Q: What does r2SCAN give for dipotassium pentafluoroaluminate [P4/mmm]?
A: The cell volume is 128.6 Å³ and the number of atoms in the cell is 8.

Q: What does r2SCAN give for Ru2SrS6 [P-31m]?
A: The cell volume is 171.4 Å³, the number of atoms in the cell is 9 and the volume per atom is 19.05 Å³.

Task: estimate the r2SCAN result for Sr2FeAuS4 [P4/mmm].
Answer: cell volume (8 atoms) 183.4 Å³

Q: What does PBE give for AlGa5Sb6 [P3m1]?
A: The cell volume is 361.4 Å³ and the number of formula units Z is 1.

Q: What does r2SCAN give for Ag3CuO2 [R-3m]?
A: The cell volume (hexagonal axes, 18 atoms) is 298.1 Å³.

Task: estimate the PBE result for SnPS3 [Pc].
Answer: cell volume 507.4 Å³, number of atoms in the cell 20 and volume per atom 25.37 Å³

Task: estimate the PBE result for VNb2TaO10 [Pm].
Answer: cell volume (14 atoms) 193.3 Å³

Task: estimate the r2SCAN result for Al2AuAg7Sb [Cm].
Answer: cell volume 388.5 Å³ and number of atoms in the cell 22

Q: What does r2SCAN give for Al2Cu2Ca [I4/mmm]?
A: The cell volume (Z = 2) is 177.0 Å³.

Q: What does r2SCAN give for WV2Bi2Cs2O12 [C2/c]?
A: The cell volume (76 atoms) is 1385 Å³.

Q: What does PBEsol give for HfMg4SiO8 [F-43m]?
A: The cell volume (56 atoms) is 588.2 Å³ and the volume per atom is 10.50 Å³.

Task: estimate the PBE result for InGa2N3 [P3m1].
Answer: cell volume 80.24 Å³ and number of formula units Z 1

Task: estimate the r²SCAN+rVV10 result for AuPd5Mg4 [P4/mmm].
Answer: cell volume (10 atoms) 156.0 Å³

Q: What does r²SCAN+rVV10 give for HgTlBr3 [Pnma]?
A: The cell volume (20 atoms) is 611.4 Å³.

Task: estimate the r²SCAN+rVV10 result for Ba2InGaS5 [Cmc21].
Answer: cell volume 909.4 Å³ and number of atoms in the cell 36

Task: estimate the PBE+D3 result for NaCl-type indium(II) telluride.
Answer: cell volume 242.8 Å³, number of formula units Z 4 and volume per atom 30.36 Å³

Q: What does LDA give for Ba2CaWO6 [I4/m]?
A: The cell volume is 283.8 Å³, the number of atoms in the cell is 20 and the volume per atom is 14.19 Å³.

Task: estimate the EAM (force field) result for delta-Pd2Al3.
Answer: cell volume 88.52 Å³ and number of formula units Z 1

Task: estimate the PET-OMAD-S (machine-learned potential) result for Cd2SeTe [P-4m2].
Answer: cell volume 124.4 Å³, number of atoms in the cell 4 and volume per atom 31.10 Å³

Task: estimate the SG4 result for germanium carbide [Iba2].
Answer: cell volume 180.7 Å³ and number of atoms in the cell 16

Q: What does PBEsol give for zinc metasilicate [Ibam]?
A: The cell volume is 560.1 Å³, the number of formula units Z is 8 and the volume per atom is 14.00 Å³.

Q: What does r²SCAN+SOC give for TaMo10 [C2/m]?
A: The cell volume (22 atoms) is 348.2 Å³.

Task: estimate the r²SCAN+rVV10 result for Y4Se7 [P-42m].
Answer: cell volume (11 atoms) 262.0 Å³

Q: What does r2SCAN give for Pd3La2Ge [R-3m]?
A: The cell volume (hexagonal axes, Z = 3) is 360.6 Å³ and the volume per atom is 20.04 Å³.

Task: estimate the rev-vdW-DF2 result for gamma-GeTe [Pnma].
Answer: cell volume (8 atoms) 216.3 Å³

Q: What does WC give for La2Cr2C3 [C2/m]?
A: The cell volume is 208.7 Å³ and the number of formula units Z is 2.

Q: What does SevenNet-l3i5 (machine-learned potential) give for ullmannite-type BiIrSe?
A: The cell volume (Z = 4) is 260.7 Å³.

Q: What does LDA give for TlCsClBr [P4mm]?
A: The cell volume is 148.3 Å³ and the number of formula units Z is 1.

Task: estimate the r2SCAN result for ZnSO4·H2O [C2/c].
Answer: cell volume 354.2 Å³ and number of formula units Z 4

Q: What does r2SCAN give for B20 osmium monosilicide?
A: The cell volume (Z = 4) is 107.8 Å³.

Task: estimate the r²SCAN+rVV10 result for SnLu2O4 [P212121].
Answer: cell volume 399.3 Å³ and number of formula units Z 4

Task: estimate the PET-OMAD-S (machine-learned potential) result for RbLi3Ga4H4 [Pm].
Answer: cell volume 221.7 Å³, number of atoms in the cell 12 and volume per atom 18.48 Å³